Calculated properties

When rhombohedral CdMnCl₄ in R3̄m is calculated with r2SCAN+U+rVV10, the effective density of states in the valence band at room temperature is 2e+20 per cm³, the VB1–VB2 splitting in the spin channel of the VBM is 0.00 eV and the E_VBM − E_VBM(opposite spin) is 0.90 eV.
We ran r2SCAN+U on rhombohedral CoHPO₄·H₂O in R3̄ and found that its effective density of states in the valence band at room temperature is 7.3e+20 per cm³, its VB1–VB2 splitting in the spin channel of the VBM is 0.00 eV and its E_VBM − E_VBM(opposite spin) is 0.01 eV.
When triclinic Ag₂NiPdF₆ in P1̄ is calculated with r2SCAN+U, the effective density of states in the valence band at room temperature is 5e+20 per cm³, the VB1–VB2 splitting in the spin channel of the VBM is 0.10 eV and the E_VBM − E_VBM(opposite spin) is 0.00 eV.
When triclinic RbSn₂VBr₈ in P1̄ is calculated with r2SCAN+U+rVV10, the effective density of states in the valence band at room temperature is 2e+20 per cm³, the VB1–VB2 splitting in the spin channel of the VBM is 0.00 eV and the E_VBM − E_VBM(opposite spin) is 0.03 eV.
When orthorhombic Mn₂OF₃ in Cmcm is calculated with r2SCAN+U, the effective density of states in the valence band at room temperature is 2.8e+20 per cm³, the VB1–VB2 splitting in the spin channel of the VBM is 0.04 eV and the E_VBM − E_VBM(opposite spin) is 1.97 eV.
We ran r2SCAN+U on orthorhombic FeF₄ in P2₁2₁2₁ and found that its effective density of states in the valence band at room temperature is 2.8e+19 per cm³, its VB1–VB2 splitting in the spin channel of the VBM is 0.39 eV and its E_VBM − E_VBM(opposite spin) is 0.36 eV.
We ran r2SCAN+U on monoclinic Rb₂UIBr₅ in Cm and found that its effective density of states in the valence band at room temperature is 2.3e+20 per cm³, its VB1–VB2 splitting in the spin channel of the VBM is 0.00 eV and its E_VBM − E_VBM(opposite spin) is 0.58 eV.
We ran r2SCAN+rVV10 on CsSrMnS4 in P21/m and found that its effective density of states in the valence band at room temperature is 5.9e+19 per cm³, its VB1–VB2 splitting in the spin channel of the VBM is 0.00 eV and its E_VBM − E_VBM(opposite spin) is 0.21 eV.
We ran r2SCAN+rVV10 on K3Y2US6 in C2/m and found that its effective density of states in the valence band at room temperature is 6.1e+20 per cm³, its VB1–VB2 splitting in the spin channel of the VBM is 0.00 eV and its E_VBM − E_VBM(opposite spin) is 2.61 eV.
We ran r2SCAN+U+rVV10 on monoclinic CsCoCrCl₆ in C2 and found that its effective density of states in the valence band at room temperature is 6.2e+20 per cm³, its VB1–VB2 splitting in the spin channel of the VBM is 0.02 eV and its E_VBM − E_VBM(opposite spin) is 0.01 eV.
We ran r2SCAN+rVV10 on triclinic C₁₆H₂₄N₂NiO₁₄S₂ in P1̄ and found that its effective density of states in the valence band at room temperature is 4.7e+20 per cm³, its VB1–VB2 splitting in the spin channel of the VBM is 0.04 eV and its E_VBM − E_VBM(opposite spin) is 0.00 eV.
When Eu(HF)(BF4)2F in P21/m is calculated with DFT (r2SCAN), the effective density of states in the valence band at room temperature is 6.8e+20 per cm³, the VB1–VB2 splitting in the spin channel of the VBM is 0.03 eV and the E_VBM − E_VBM(opposite spin) is 0.78 eV.
We ran r2SCAN+U on tetragonal LiCaMoF₆ in P4₂nm and found that its effective density of states in the valence band at room temperature is 2.1e+21 per cm³, its VB1–VB2 splitting in the spin channel of the VBM is 0.00 eV and its E_VBM − E_VBM(opposite spin) is 2.88 eV.
When rhombohedral PbMn(SeO₄)₂ in R32 is calculated with r2SCAN+U, the effective density of states in the valence band at room temperature is 3.3e+20 per cm³, the VB1–VB2 splitting in the spin channel of the VBM is 0.08 eV and the E_VBM − E_VBM(opposite spin) is 0.94 eV.
We ran DFT (r2SCAN) on monoclinic Tl₂UV₂S₆ in C2/m and found that its effective density of states in the valence band at room temperature is 4.5e+19 per cm³, its VB1–VB2 splitting in the spin channel of the VBM is 0.36 eV and its E_VBM − E_VBM(opposite spin) is 0.99 eV.
We ran r2SCAN+U+rVV10 on orthorhombic K₂VCl₆ in Immm and found that its effective density of states in the valence band at room temperature is 7.4e+19 per cm³, its VB1–VB2 splitting in the spin channel of the VBM is 0.26 eV and its E_VBM − E_VBM(opposite spin) is 0.36 eV.
When AgCu2F8 in I222 is calculated with DFT (r2SCAN), the effective density of states in the valence band at room temperature is 7.2e+20 per cm³, the VB1–VB2 splitting in the spin channel of the VBM is 0.00 eV and the E_VBM − E_VBM(opposite spin) is 0.13 eV.
We ran DFT (r2SCAN) on cubic Fr₂RbCmF₆ in Fm3̄m and found that its effective density of states in the valence band at room temperature is 5.1e+21 per cm³, its VB1–VB2 splitting in the spin channel of the VBM is 0.00 eV and its E_VBM − E_VBM(opposite spin) is 2.73 eV.
When MgNiPuO6 in C2/c is calculated with r2SCAN+U, the effective density of states in the valence band at room temperature is 2e+20 per cm³, the VB1–VB2 splitting in the spin channel of the VBM is 0.07 eV and the E_VBM − E_VBM(opposite spin) is 0.20 eV.
We ran r2SCAN+rVV10 on monoclinic K₂MgPu₂Se₆ in C2/m and found that its effective density of states in the valence band at room temperature is 8.1e+19 per cm³, its VB1–VB2 splitting in the spin channel of the VBM is 0.21 eV and its E_VBM − E_VBM(opposite spin) is 0.49 eV.
We ran r2SCAN+U on rhombohedral NaCoAsO₄ in R3̄ and found that its effective density of states in the valence band at room temperature is 1.4e+21 per cm³, its VB1–VB2 splitting in the spin channel of the VBM is 0.29 eV and its E_VBM − E_VBM(opposite spin) is 0.26 eV.
We ran r2SCAN+U on monoclinic V₄O₉ in C2/m and found that its effective density of states in the valence band at room temperature is 2.8e+20 per cm³, its VB1–VB2 splitting in the spin channel of the VBM is 0.00 eV and its E_VBM − E_VBM(opposite spin) is 1.85 eV.
When triclinic Mn₅Sb(PO₄)₆ in P1 is calculated with r2SCAN+U, the effective density of states in the valence band at room temperature is 7.1e+19 per cm³, the VB1–VB2 splitting in the spin channel of the VBM is 0.34 eV and the E_VBM − E_VBM(opposite spin) is 0.07 eV.
When rhombohedral Cs₃Np₃ZrSe₈ in R3̄m is calculated with r2SCAN+rVV10, the effective density of states in the valence band at room temperature is 5.6e+19 per cm³, the VB1–VB2 splitting in the spin channel of the VBM is 0.00 eV and the E_VBM − E_VBM(opposite spin) is 1.57 eV.
We ran DFT (r2SCAN) on monoclinic Li₃ScNp₂Se₆ in C2/m and found that its effective density of states in the valence band at room temperature is 1.6e+19 per cm³, its VB1–VB2 splitting in the spin channel of the VBM is 0.11 eV and its E_VBM − E_VBM(opposite spin) is 1.49 eV.
When MnCr2GeS6 in R3 is calculated with DFT (r2SCAN), the effective density of states in the valence band at room temperature is 5.3e+19 per cm³, the VB1–VB2 splitting in the spin channel of the VBM is 0.00 eV and the E_VBM − E_VBM(opposite spin) is 0.74 eV.
We ran DFT (r2SCAN) on orthorhombic Gd₂TiO₅ and found that its effective density of states in the valence band at room temperature is 1.1e+20 per cm³, its VB1–VB2 splitting in the spin channel of the VBM is 0.00 eV and its E_VBM − E_VBM(opposite spin) is 0.11 eV.
When triclinic KNaNp₂Br₈ in P1̄ is calculated with r2SCAN+rVV10, the effective density of states in the valence band at room temperature is 1.8e+20 per cm³, the VB1–VB2 splitting in the spin channel of the VBM is 0.05 eV and the E_VBM − E_VBM(opposite spin) is 1.91 eV.
When trigonal LaCrWO₆ in P3̄1c is calculated with r2SCAN+U, the effective density of states in the valence band at room temperature is 4.1e+20 per cm³, the VB1–VB2 splitting in the spin channel of the VBM is 0.00 eV and the E_VBM − E_VBM(opposite spin) is 1.34 eV.
When Rb2WF6 in P-3m1 is calculated with r2SCAN+U, the effective density of states in the valence band at room temperature is 1.1e+21 per cm³ and the VB1–VB2 splitting in the spin channel of the VBM is 0.00 eV.
We ran DFT (r2SCAN) on triclinic La₆RhGe₂S₁₄ in P1 and found that its effective density of states in the valence band at room temperature is 1.3e+20 per cm³, its VB1–VB2 splitting in the spin channel of the VBM is 0.87 eV and its E_VBM − E_VBM(opposite spin) is 0.79 eV.
When SrBiRhO6 in P-31c is calculated with hybrid DFT (HSE06), the effective density of states in the valence band at room temperature is 4.4e+20 per cm³.